Calculated properties

compound	space group	theory	per-atom electron population of the occupied Ta(5d) states	mean energy of the filled tantalum 5d states measured from the Fermi level [eV]	per-atom electron population of the occupied V(3d) states	mean energy of the filled vanadium 3d states measured from the Fermi level [eV]	per-atom electron population of the occupied C(2p) states	mean energy of the filled carbon 2p states measured from the Fermi level [eV]
V$_{5}$TaC$_{3}$	C2/m, #12	r2SCAN meta-GGA	4.0	-3.27	3.9	-2.38	3.4	-4.65